According to r2SCAN, As2 K1 Rh2 (I4/mmm, no. 139) has a Vzz at the As nucleus of -6.04 ×10²¹ V/m², an As quadrupolar asymmetry parameter ηQ of 0.00, an unsigned quadrupole coupling constant (QCC) of As of 45.4 MHz and a highest As NQR frequency of 22.7 MHz. At the HSE06 level, Ag2 F6 Te1 (P42/mnm, no. 136) shows a calculated minimum direct energy gap of 4.44 eV, a calculated band gap including spin-orbit coupling of 3.92 eV and a calculated minimum direct band gap with spin-orbit coupling of 4.32 eV. According to RPA+ on HSE06's orbitals, Ni_i diffusion in monoclinic ZrO2 (q = 0) (remark: this method missed its lab check) has an activation energy for migration in the (1 0 0) plane of 1.83 eV. At the r2SCAN+rVV10 level, As1 Cl6 Cs1 Sr1 (P312, no. 149) shows a per-atom electron population of the occupied Cs(5p) states of 6.0, an occupied Cs 5p band center relative to the valence band maximum of -6.45 eV, a per-atom electron population of the occupied As(4s) states of 2.0, an occupied As 4s band center relative to the valence band maximum of -8.80 eV, a per-atom electron population of the occupied As(4p) states of 2.2 and a per-atom electron population of the occupied Cl(3p) states of 5.6. At the r2SCAN level, a neutral Si vacancy in Sc2Fe3Si5 (P4/mnc) (site 8g at 0.18 0.68 0.25, Si-rich) shows a formation energy before geometry optimization of 2.08 eV. According to r2SCAN+rVV10 with HSE06 band edges, P63/mmc Mg(0001) on C2/m In2Si2O7(110) (remark: this method failed a lab check: a barrier's change between two metals on one substrate) has a Schottky barrier height for electrons of 0.223 eV and a Schottky barrier height for holes of 4.56 eV. At the rVV10 level, Ga6 S1 Se5 (P3m1, no. 156) (+1.6% uniaxial strain parallel to [1-100]) shows a softest optical mode frequency at q = 0 (negative if unstable) of 15.96 1/cm. At the r2SCAN+rVV10 level, I3 Rb1 Zn1 (Cmc21, no. 36) shows a hole effective mass along the a axis of 0.89 m_0, a hole effective mass along the b axis of 3.6 m_0 and a c-axis hole effective mass of 4.5 m_0. At the r2SCAN level, Bi1 Pd2 Sc1 (Fm-3m, no. 225) shows an imaginary dielectric function ε2 (interband only) at 0.5 eV of 32, an imaginary dielectric function ε2 (interband only) at 0.75 eV of 33, an imaginary dielectric function ε2 (interband only) at 1 eV of 28, an imaginary dielectric function ε2 (interband only) at 1.25 eV of 26, an imaginary dielectric function ε2 (interband only) at 1.5 eV of 37 and an imaginary dielectric function ε2 (interband only) at 2 eV of 15. According to r2SCAN+rVV10, Sr2SnBi4 (P-4m2) has a wavelength of the reflectance dip of 560 nm and a minimum reflectance of the dip of 38 %. At the r2SCAN+rVV10 level, K2 Se5 Sn2 (C2/c, no. 15) (T = 300 K) shows a phonon frequency at 50% of cumulative κ_lat (grain size 100 nm) of 27 1/cm and a phonon frequency at 90% of cumulative κ_lat (grain size 100 nm) of 97 1/cm. According to r2SCAN+rVV10 shifted to the HSE06 gap, Na2 Sb1 Te4 Y1 (P2/m, no. 10) has a long-wavelength limit of the optical refractive index n∞ of 3.22, a high-frequency relative permittivity of 10.3, an optical constant n at 589 nm of 4.60, a double refraction at long wavelengths of 0.378, a birefringence at 589 nm of 1.434 and an optical absorption edge at 1 μm⁻¹ (direct transitions only) of 1.89 eV. According to LDA, At2 Cs2 O1 Rb2 (I4/mmm, no. 139) has a CBM effective mass of 0.27 m_0. According to Stillinger-Weber (force field), Hg1 S1 Te3 Zn3 (R3m, no. 160) has a compression modulus of 64 GPa. According to HSE06, a N substitutional on O (N_O) in Cu1 Mg1 O4 V1 (Cmcm, no. 63) (8f lattice site located at 0, 0.24, 0.53) (remark: further charges may be stable) has an E(0/1-) - E_VBM of 0.92 eV and an E_CBM - E(0/1-) of 1.72 eV. At the HSE06 level, a neutral Pd vacancy in Rh2Pd (P-3m1) (27-atom cell, Pd-rich) (remark: doubtful: it includes the strain energy of another functional's geometry) shows an energy of formation of 1.43 eV. According to HSE06, a Mg substitutional on Y (Mg_Y) in thortveitite-type Y2Si2O7 (remark: further charges may be stable) has an E(0/1-) - E_VBM of 0.87 eV and an E_CBM - E(0/1-) of 5.72 eV. According to r2SCAN-L, Ti2AlC MAX phase (P63/mmc, no. 194) has a magnetization M of 0.00 μ_B/atom. According to r2SCAN, Fe1 Mn1 Pt2 (P4/mmm, no. 123) has a d ln M/d ln V of 0.45 and a modulus of hydrostatic compression of 194 GPa. According to r2SCAN, Ca2 O6 Pa1 Y1 (R3, no. 146) has a ΔE_hull of 48 meV atom⁻¹, a cohesive energy per atom of 6.82 eV per atom, a density ρ of 5.54 g/cm^3 and a formation energy with SOC of -3.663 eV per atom. According to HSE06+SOC, mobile holes (h⁺) in Bi2 Ge1 Te4 (R-3m, no. 166) has a S at carrier concentration 1e+18 cm⁻³ and T = 600 K of 68 μV K⁻¹, a S at carrier concentration 1e+19 cm⁻³ and T = 600 K of 215 μV K⁻¹, a S at carrier concentration 1e+20 cm⁻³ and T = 600 K of 195 μV K⁻¹ and a S at carrier concentration 1e+21 cm⁻³ and T = 600 K of 74 μV K⁻¹. At the r2SCAN level, Ca1 Ir3 P2 (C2/m, no. 12) shows an imaginary dielectric function ε2 (interband only) at 3 eV of 15 and an imaginary dielectric function ε2 (interband only) at 5 eV of 8.9. At the r2SCAN level, Ba4 O6 Tc1 (I4/mmm, no. 139) shows an atomic volume of 17.7 A^3/atom. According to r2SCAN, B1 W2 (I4/mcm, no. 140) has an imaginary dielectric function ε2 (interband only) at 0.5 eV of 55, an imaginary dielectric function ε2 (interband only) at 0.75 eV of 27, an imaginary dielectric function ε2 (interband only) at 1 eV of 17, an imaginary dielectric function ε2 (interband only) at 1.25 eV of 19, an imaginary dielectric function ε2 (interband only) at 1.5 eV of 21 and an imaginary dielectric function ε2 (interband only) at 2 eV of 18.